Task: estimate the DFT (r2SCAN) result for Mg2ZnO3 [Cmc21, #36].
Answer: vib. entropy (50 K) 4.8 J/(mol K), vib. entropy (100 K) 21.0 J/(mol K), vib. entropy (200 K) 63.0 J/(mol K), vib. entropy (298 K) 102.6 J/(mol K), vib. entropy (600 K) 191.4 J/(mol K) and vib. entropy (1000 K) 264.0 J/(mol K)

Task: estimate the DFT (r2SCAN) result for Mn3Ge [Pmmn, #59].
Answer: vib. entropy (50 K) 8.0 J/(mol K), vib. entropy (100 K) 36.4 J/(mol K), vib. entropy (200 K) 88.4 J/(mol K), vib. entropy (298 K) 124.8 J/(mol K), vib. entropy (600 K) 192.0 J/(mol K) and vib. entropy (1000 K) 242.8 J/(mol K)